{"formula": "ZrTiTe6", "sg": "Pm", "xc": "optPBE-vdW", "unit-cell volume [Å³]": 237.6, "number of atoms in the cell": 8}
{"formula": "Mn₂CrLi₄P₃", "sg": "P4/nmm", "xc": "r2SCAN", "unit cell volume (20 atoms) [Å³]": 299.8}
{"formula": "Sc₇BiS₅", "sg": "Cmcm", "xc": "r²SCAN+rVV10", "unit-cell volume (52 atoms) [Å³]": 994.8}
{"formula": "Pa₄CrO₁₀", "sg": "P1̄", "xc": "r2SCAN", "unit cell volume [Å³]": 195.9, "number of atoms in the cell": 15, "volume per atom [Å³]": 13.06}
{"formula": "A15 PbNb₃", "xc": "r2SCAN", "cell volume (Z = 2) [Å³]": 153.3, "volume per atom [Å³]": 19.16}
{"formula": "WVTi₂Si₈", "sg": "C222", "xc": "r2SCAN", "unit-cell volume [Å³]": 322.2, "number of atoms in the cell": 24}
{"formula": "B5CN", "sg": "C2", "xc": "PBE", "unit cell volume (Z = 4) [Å³]": 197.1, "volume per atom [Å³]": 7.040}
{"formula": "LiMgAlH6", "sg": "P42nm", "xc": "r2SCAN", "cell volume V [Å³]": 159.5, "number of atoms in the cell": 18}